crystal; symmetry; case; functional; remark; cleavage energy [J/m2]
GeP; C2/m; 2D sheet, 2 layers; PBE+rVV10L; doubtful: it includes the strain energy of another functional's geometry; 0.65
GeBi2Te4; R-3m; 2D sheet, 1 layer; DFT-LDA; -; 0.36
Ge2SbBiS5; P3m1; 2D sheet, 2 layers; rev-vdW-DF2; -; 0.33
2H-WTe2; P6_3/mmc; 2D sheet, 2 layers; rev-vdW-DF2; -; 0.38
NiClI; R3m; sheet, 1 layer; DFT-LDA; -; 0.23
graphite (C); P6_3/mmc; 2D sheet, 4 layers; DFT-LDA; -; 0.13
ordered ZrSSe0.5Te0.5; Pm; 2D sheet, 1 layer; PBE+D3(BJ); -; 0.42
Sb2S3; C2/m; 2D sheet, 2 layers; PBE+D3(BJ); -; 0.32
BiSbTe3; P2/m; sheet, 1 layer; DFT-LDA; doubtful: it includes the strain energy of another functional's geometry; 0.26
TiSnSe4; C2/m; sheet, 2 layers; PBE+D3(BJ); -; 0.42
ZrSnSe4; P2/m; 2D sheet, 2 layers; DFT-LDA; -; 0.23
Au2WS4; P-42m; sheet, 3 layers; MACE-MPA-0+D3(BJ) (machine-learned potential); -; 0.49
PtS2; P-3m1; sheet, 3 layers; PBE+D3(BJ); -; 0.61
BN; P-6m2; 2D sheet, 4 layers; r2SCAN+rVV10; -; 0.41
ordered GaTe0.5Se0.5; P6_3mc; 2D sheet, 4 layers; PET-MAD-S 1.6+D3(BJ) (machine-learned potential); -; 0.31
In2GaSe2S; Cm; 2D sheet, 2 layers; PBE+D3(BJ); -; 0.30